Q: What does r²SCAN give for rhombohedral BaSb2B2O7 (space group R32, #155)?
A: The heat capacity Cv at 50 K is 52 J/(mol K), the heat capacity Cv at 100 K is 96 J/(mol K), the heat capacity Cv at 200 K is 156 J/(mol K), the heat capacity Cv at 298 K is 200 J/(mol K), the heat capacity Cv at 600 K is 263 J/(mol K) and the heat capacity Cv at 1000 K is 284 J/(mol K).

Task: estimate the r²SCAN result for tetragonal Ag2HfSn (space group P4/mmm, #123).
Answer: distance to the convex hull 106 meV per atom, cohesive energy Ec 3.93 eV per atom, density of states at the Fermi level 0.37 per eV per atom, band value of the electronic specific heat coefficient 3.48 mJ/(mol K²), density ρ 10.82 g/cm3 and DFT+SOC formation energy -0.090 eV per atom

Task: estimate the r²SCAN result for orthorhombic Y3IrB7 (space group Cmcm, #63).
Answer: distance to the convex hull 53 meV per atom, cohesive energy Ec 6.38 eV per atom, density of states at the Fermi level 0.21 per eV per atom, band value of the electronic specific heat coefficient 5.5 mJ/(mol K²), density ρ 6.88 g/cm3 and DFT+SOC formation energy -0.666 eV per atom

Task: estimate the r2SCAN+rVV10 result for tetragonal TaI2Br5 (space group I4mm, #107).
Answer: distance to the convex hull 117 meV per atom, cohesive energy Ec 3.00 eV per atom, density of states at the Fermi level 0.43 per eV per atom, band value of the electronic specific heat coefficient 8.16 mJ/(mol K²), density ρ 4.60 g/cm3 and DFT+SOC formation energy -0.683 eV per atom

Task: estimate the PBEsol+DMFT at 600 K with a fixed double counting result for orthorhombic TmCoGa3 (space group Pnma, #62) (remark: 4f levels left out).
Answer: magnetic-ion PDOS normalized to the total DOS at the poorer DMFT gap edge (0 when the gap is absent or determined by a wide band) 0.00 % and electronic heat capacity coefficient by DMFT 5.95 mJ/(mol K²)

Q: What does PBEsol+DMFT give for rhombohedral SrNiAgZn (space group R3m, #160)?
A: The Sommerfeld coefficient γ is 5.180 mJ/(mol K²).

Q: What does GGA-PBEsol give for TiAg2 (space group P6/mmm)?
A: The entropy at 298.15 K is 112.47 J/(mol K).

Task: estimate the r²SCAN result for NiAuSn2 (space group P-3m1).
Answer: distance to the convex hull 0.0 meV per atom, cohesive energy Ec 3.85 eV per atom, density of states at the Fermi level 0.47 per eV per atom, band value of the electronic specific heat coefficient 4.44 mJ/(mol K²), density ρ 10.48 g/cm3 and DFT+SOC formation energy -0.204 eV per atom